Simulation summary

C$_4$H$_7$CdN$_3$O$_6$S (space group P$\bar{1}$) by DFT-HSE06 -> theoretical E$_g$ (direct) 4.32 eV, theoretical electronic band gap E$_g$ with SOC included 4.24 eV
Ag1 C2 Cs1 (space group P4$_2$/mmc) by DFT-r2SCAN -> strong optical absorption onset E$_{onset}$ at 10 μm⁻¹ 3.169 eV, reflectance at 589 nm 10.87 %, real refractive index (589 nm) 1.984, extinction coefficient at 589 nm 0.000, real refractive index (193 nm) 1.705, extinction coefficient at 193 nm 0.500
F4 Li2 Mn1 (space group P4$_3$22) by r2SCAN+U -> magnetic moment per atom 0.71 μ_B/atom
Al2 Ge1 O5 (space group Pnnm), O-site vacancy (V$_{O}$), on the 4g position, fractional coordinates 0.07, 0.14, 0 by r2SCAN with HSE06 band edges (remark: further charges may be stable; The perfect crystal gains by a distortion that a defect or a carrier set off in another calculation, so it is probably unstable at 0 K, and these numbers are for the undistorted form) -> PL band width W(300 K) for electron capture by the +1 state 0.81 eV
Ruddlesden-Popper Sr2SnO4 (space group I4/mmm), Sr 3d core level, reference: strontium, in space group 225 by DFT-r2SCAN -> binding energy E$_B$ (E$_{VBM}$ = 0) 131.59 eV, core-level ΔE$_b$ -2.61 eV, initial-state contribution to the binding energy shift -4.35 eV, screening contribution to ΔE$_B$ 1.74 eV
At1 Mn1 Se1 (space group Pmmn) by r2SCAN+rVV10 -> d$_{NN}$(Mn–Se) 2.56 Å, d$_{NN}$(Mn–At) 2.85 Å
As2 Ga4 Se1 Sn1 (space group I$\bar{4}$2m) by vdW-DF-cx -> formation enthalpy -0.23 eV/atom
B2 Rh5 Si1 Y2 (space group P4/mbm) by DFT-r2SCAN -> average Bader volume of Y 12.6 Å^3, average Bader volume of Rh 16.6 Å^3, average Bader volume of Si 14.0 Å^3, average Bader volume of B 8.2 Å^3
Ta3 V2 (space group Fmmm) by DFT-PBEsol -> volume 15.8 Å^3/atom
Ni9 Si2 V1 (space group P4/mmm) by DFT-r2SCAN -> volume 10.6 Å^3/atom
Ba2 Sb2 Sn1 (space group Cmc2$_1$) by r2SCAN+rVV10 -> volume 37.9 Å^3/atom
B1 K1 S3 (space group P2$_1$/c) by r2SCAN shifted to the HSE06 gap -> lowest photon energy with direct absorption coefficient α$_{dir}$ ≥ 1 μm⁻¹ 3.64 eV, theoretical optical absorption onset relative to E$_g$ 0.23 eV, absorption coefficient at 589 nm from direct transitions 0.00 per μm
Ca1 Mg2 Sn2 (space group I4/mmm) by DFT-r2SCAN -> absorption cross section per particle volume (C$_{abs}$/V) for a small sphere immersed in water, 400 to 700 nm 11 μm²/μm³, absorption cross section per particle volume (C$_{abs}$/V) for a small sphere immersed in water, 700 to 1350 nm 3.5 μm²/μm³
Ca2 Mn1 Np1 O6 (space group R$\bar{3}$) by r2SCAN+U -> volume 13.2 Å^3/atom
Ga5 Mo1 (space group R$\bar{3}$c) by DFT-r2SCAN -> elastic constant C$_{11}$ 164 GPa, elastic constant C$_{12}$ 44.0 GPa, elastic constant C$_{13}$ 91.2 GPa, elastic constant C$_{33}$ 260 GPa, elastic constant C$_{44}$ 67.6 GPa, elastic constant C$_{14}$ -13.5 GPa
CoPtZnO4 (space group Imma) by DFT-PBEsol -> formation enthalpy -0.89 eV/atom
OsSi$_2$ (osmium disilicide) (space group C2/m) by r2SCAN+SOC (remark: The undoped crystal's own electrons and holes change the coefficient by 10 μV/K or more up to 10²⁰ per cm³ at 300 K, up to 10²⁰ at 600 K and up to 10²¹ at 900 K, and the second set's often at heavier doping and lower temperature too. Those values hang on the overlap, and on giving electrons and holes the same relaxation time. HSE06 gives these bands a gap of 0.24 eV) -> 300 K conductivity-to-relaxation-time ratio (undoped) 16 ×10¹⁸ per Ω m s, 600 K conductivity-to-relaxation-time ratio (undoped) 23 ×10¹⁸ per Ω m s, 900 K conductivity-to-relaxation-time ratio (undoped) 30 ×10¹⁸ per Ω m s
Al1 In2 P1 Sb2 (space group Cm), pressure: 1 GPa by DFT-r2SCAN -> lowest zone-center optical phonon frequency (negative if imaginary) 50.28 cm-1
Al2 In1 Y1 (space group P4/mmm) by DFT-r2SCAN -> average Bader volume of Y 16.1 Å^3, average Bader volume of In 25.7 Å^3, average Bader volume of Al 20.8 Å^3
O6 Pd1 Sr1 W1 (space group P312) by DFT-r2SCAN -> E$_{hull}$ 86 meV atom⁻¹, cohesive energy (E$_{coh}$) 5.42 eV/atom, mass per unit volume 6.25 g/cm^3, energy of formation including the spin-orbit interaction -1.987 eV/atom
Ga2Te3 (space group Imm2), electrons by HSE06+SOC -> Seebeck coefficient at 900 K and a carrier concentration of 1e+18 cm⁻³ -547 μV K⁻¹, Seebeck coefficient at 900 K and a carrier concentration of 1e+19 cm⁻³ -459 μV K⁻¹, Seebeck coefficient at 900 K and a carrier concentration of 1e+20 cm⁻³ -270 μV K⁻¹, Seebeck coefficient at 900 K and a carrier concentration of 1e+21 cm⁻³ -116 μV K⁻¹
Ac1 As4 Pa1 Sr2 (space group P2/m) by r2SCAN+SOC -> spin splitting ΔE$_{VB}$ 0.00 meV, linear-in-k valence-band spin-splitting parameter 0.00 eV Å, CB spin splitting 0.00 meV, k-linear conduction-band spin-splitting coefficient 0.00 eV Å
SrLaMo2O8 (space group I-4) by r2SCAN+U -> average Bader volume of Sr 16.2 Å^3, average Bader volume of La 17.8 Å^3, average Bader volume of Mo 10.6 Å^3, average Bader volume of O 14.7 Å^3
Rh1 Sc2 Y2 (space group C2/c) by DFT-r2SCAN -> d$_{NN}$(Sc–Rh) 2.59 Å, d$_{NN}$(Y–Rh) 2.82 Å